First-principles data

1. RhPt2Zn (Cmmm), -3% biaxial strain in the (001) plane: r2SCAN meta-GGA theoretical energy band gap 0.00 eV
2. gold tantalum telluride Au3TaTe4 (P-43m), temperature: 600, bands: hse06, carriers: holes, doping: 19: AMSET without the carriers' screening of phonons (r2SCAN's bands fitted to HSE06's, with spin-orbit coupling) μ_h (AMSET, 600 K) 128 cm2/V·s, AMSET-calculated p-type mobility at 600 K along the axis with the second-highest mobility 128 cm2/V·s, Fröhlich scattering fraction for holes in the impurity-free crystal at 600 K 92 %, hole POP scattering rate at 600 K (undoped crystal) 32.4 per ps, AMSET-calculated mobility at 600 K for a hole concentration of 10¹⁹ cm⁻³ 94 cm2/V·s, AMSET-predicted p-type electrical conductivity at a carrier density of 10¹⁹ cm⁻³ and T = 600 K 150 S/cm
3. W2SbAs3O12 (Pm): r2SCAN meta-GGA shear modulus 42 GPa, E 103 GPa
4. Zr-Bi compound ZrBi (P213): r2SCAN meta-GGA heat of formation -0.47 eV/atom
5. monolayer phosphorene on Tl(0001): r2SCAN+rVV10 unrelaxed separation energy per unit area 0.539 J m-2, interface distance d 3.11 Å, WF of the contact 3.63 eV, VL shift on addition of the two-dimensional layer 0.714 eV
6. Mg-Y-Pd compound MgYPd2 (P4/mmm), (110) surface plane, film thickness 7.1 Å: PET-OMat-S (machine-learned potential) specific surface energy 0.94 J m-2
7. Ir-Ga compound Ir2Ga9 (P21/c): r2SCAN meta-GGA bulk modulus 108 GPa
8. zirconium nickel germanide Zr3Ni4Ge4 (Immm): r2SCAN + spin-orbit coupling (remark: The undoped crystal's own electrons and holes change the coefficient by 10 μV/K or more up to 10²⁰ per cm³ at 300 K, up to 10²¹ at 600 K and up to 10²¹ at 900 K, and the second set's often at heavier doping and lower temperature too. Those values hang on the overlap, and on giving electrons and holes the same relaxation time. HSE06 gives these bands no gap) thermopower S (undoped, a direction, 300 K) 14 uV/K, thermopower S (undoped, a direction, 600 K) 23 uV/K, thermopower S (undoped, a direction, 900 K) 25 uV/K, Seebeck coefficient along b at zero doping and T = 300 K 30 uV/K, Seebeck coefficient along b at zero doping and T = 600 K 35 uV/K, Seebeck coefficient along b at zero doping and T = 900 K 23 uV/K
9. Sc-Mn-Co compound Sc2MnCo3 (P63/mmc): r2SCAN + spin-orbit coupling orbital moment μ_L of Co for spins parallel to the c axis 0.072 μB, Co orbital moment for magnetization along the a axis 0.068 μB
10. Sr-Ca-Cu compound SrCa2Cu6 (P6/mmm): r2SCAN meta-GGA hyperbolic bandwidth 0.00 eV, avg. Im ε_inter for λ from 800 to 2500 nm 17
11. o-dysprosium manganite: r2SCAN+U 44 component of the elastic stiffness tensor in Voigt notation 84.0 GPa, 55 component of the elastic stiffness tensor in Voigt notation 81.9 GPa, 66 component of the elastic stiffness tensor in Voigt notation 102 GPa
12. strontium silver selenide SrAg3Se3 (R-3): r2SCAN+rVV10 V_zz at the Ag nucleus -1.65 ×10²¹ V/m², asymmetry parameter η of the Ag EFG tensor 0.57, V_zz at the Sr nucleus 0.10 ×10²¹ V/m², asymmetry parameter η of the Sr EFG tensor 0.00, abs(C_Q) for Sr 0.773 MHz, highest ν_NQR(Sr) 0.129 MHz
13. scandium indium nitride Sc4In3N7 (R3m): DFT-LDA (remark: doubtful: it includes the strain energy of another functional's geometry) heat of formation -1.31 eV/atom
14. Ti2VTa3Ge3 (Amm2): MACE-MPA-0 (machine-learned potential) heat of formation -0.45 eV/atom
15. gold tin antimonide Au3Sn2Sb (C2/c): r2SCAN meta-GGA heat of formation -0.05 eV/atom
16. barium plutonium molybdenum oxide Ba4Pu3MoO12 (Im-3m): r2SCAN meta-GGA N_V (300 K) 1.1e+21 per cm³, VB1–VB2 splitting in the spin channel of the VBM 0.00 eV, energy offset to the valence-band maximum of the other spin channel 0.23 eV
17. melt-quenched amorphous Si0.45Te0.55: r2SCAN+rVV10 (remark: a learned potential made the glass; this method failed its lab check; its conductivities tend to be low) Allen-Feldman thermal conductivity at room temperature 0.131 W/mK, thermal diffusivity at room temperature 0.116 mm²/s
18. Ti-Mn-Sn compound TiMnSn (P63/mmc): r2SCAN meta-GGA mean Bader charge on titanium atoms 1.02 e, mean Bader charge on manganese atoms 0.00 e, mean Bader charge on tin atoms -1.01 e
19. Cd(SH)Cl (Pmn21): r2SCAN shifted to the HSE06 gap RI at 589 nm (along a) 2.09, refractive index along the b axis at 589 nm 2.07, refractive index n_c at 589 nm 2.09
20. zinc aluminum boride ZnAlB (P-3m1): r2SCAN meta-GGA reflectance at 450 nm 77 %, reflectance at 550 nm 73 %, reflectance at 633 nm 76 %, reflectance at 650 nm 77 %
21. MgGeZn2O4 (Pmm2): rVV10 lowest zone-center optical phonon frequency (negative if imaginary) 86.24 cm^-1
22. melt-quenched amorphous Hf0.66Al0.23Mg0.11O1.775: r2SCAN+rVV10 (remark: a learned potential made the glass; this method failed its lab check; its conductivities tend to be low) Allen-Feldman thermal conductivity at room temperature 0.871 W/mK, thermal diffusivity at room temperature 0.336 mm²/s
23. Y4Ti3SnO14 (R-3m): r2SCAN meta-GGA mean atoms-in-molecules (AIM) basin volume for Y 12.3 Å^3, mean atoms-in-molecules (AIM) basin volume for Ti 6.8 Å^3, mean atoms-in-molecules (AIM) basin volume for Sn 9.8 Å^3, mean atoms-in-molecules (AIM) basin volume for O 13.1 Å^3
24. Cu3TeS (P21/m): r2SCAN+rVV10 Drude plasma frequency 2.77 eV, Fermi velocity v_F (rms) 3.09 ×10⁵ m/s, resistivity–mean free path product (ρλ) 21.5 ×10⁻¹⁶ Ω m², smallest principal plasma frequency 1.84 eV, plasma frequency along the direction where it is highest 3.91 eV, resistivity × MFP along the best axis 11.6 ×10⁻¹⁶ Ω m²